Within PET-MAD-S 1.6 (machine-learned potential), Hf2In4O12Si [No. 1] is found to have a volume of the unit cell (19 atoms) of 222.2 Å³.
AsFeMg [No. 62] was studied in DFT (PBE), where its volume of the unit cell equals 369.4 Å³ and its number of atoms in the cell equals 24.
Within r²SCAN+rVV10, CsK3Te [No. 221] is found to have a volume of the unit cell of 327.6 Å³, a number of atoms in the cell of 5 and a volume per atom of 65.53 Å³.
AlCu2ScSe4 [No. 121] was studied in HSE06 hybrid DFT, where its volume of the unit cell equals 371.4 Å³, its number of atoms in the cell equals 16 and its volume per atom equals 23.21 Å³.
CrNbO6Sr2 [No. 12] was studied in PET-OMat-S+D3(BJ) (machine-learned potential) (remark: not the ground state), where its volume of the unit cell equals 250.7 Å³ and its number of formula units Z equals 2.
Within LAK, Fe2LuO4 [No. 166] is found to have a volume of the unit cell (hexagonal axes) of 261.2 Å³ and a number of atoms in the cell of 21.
Within BEEF-vdW, Cd2Mg3Te6Zn [No. 115] is found to have a volume of the unit cell (Z = 1) of 418.2 Å³.
Within r2SCAN meta-GGA, BiGaO4 [No. 65] is found to have a volume of the unit cell of 141.9 Å³ and a number of atoms in the cell of 12.
CdHgSTe [No. 160] was studied in Stillinger-Weber (force field), where its volume of the unit cell (hexagonal axes) equals 347.9 Å³, its number of formula units Z equals 3 and its volume per atom equals 28.99 Å³.
Within HSE06 hybrid DFT, Cs2KCdF6 [C2/m] is found to have a volume of the unit cell of 413.8 Å³ and a number of atoms in the cell of 20.
CoNiSi4 [No. 59] was studied in DFT (PBEsol), where its volume of the unit cell equals 151.8 Å³ and its number of formula units Z equals 2.
CuV2O6 [I4122] was studied in r2SCAN meta-GGA, where its volume of the unit cell equals 1199 Å³ and its number of atoms in the cell equals 36.